Simulation summary

hexagonal Fe3ErB2 in P6/mmm by r²SCAN (remark: 4f moments left out) => net moment 0.00 μB per formula unit
Hg3Mn3Se4Te2 in P3m1 by LDA (remark: not the ground state) => total magnetic moment 14.69 μB/formula unit
RePdP2 in P-3m1 by r²SCAN+rVV10 => magnetic moment 0.00 μB per formula unit
rhombohedral Fe8Hf3Sc in R3m by r²SCAN => total spin moment 14.34 μB per formula unit
orthorhombic MgNi2O5 in Cmcm by r²SCAN (remark: the magnetic order is undecided) => net moment 0.00 μB/formula unit
SmTaO4 in C2/c by HSE06 (remark: 4f moments left out) => net moment 0.00 μB per formula unit
orthorhombic AuCsS in Cmcm by r²SCAN => total spin moment 0.00 μB per formula unit
BaAg2IrF8 in P2/m by r²SCAN => net moment 0.00 μB/formula unit
orthorhombic NiCo in Pnma by HSE06 (remark: doubtful: the cell isn't fully relaxed) => net magnetic moment 2.78 μB/formula unit
spinel zinc gallate in Fd-3m by r²SCAN => net magnetic moment 0.00 μB per formula unit
Ba3NiTa2O9 in P-3m1 by r²SCAN (remark: in its own antiferromagnetic order) => total spin moment per formula unit 0.00 μB
TiGeTe in Immm by r²SCAN+rVV10 => magnetic moment per formula unit 0.00 μB
tetragonal FeTlAg2S4 in I-4 by GGA-PBEsol (remark: another spin order may be lower) => total spin moment per formula unit 3.80 μB
monoclinic NiTh in P21/m by GGA-PBE => total spin moment per formula unit 0.00 μB
monoclinic PbAg2Se3 in Cc by r²SCAN => magnetic moment 0.00 μB per formula unit
cubic Sn3In3Cd2O12 in I213 by r²SCAN => net magnetic moment 0.00 μB per formula unit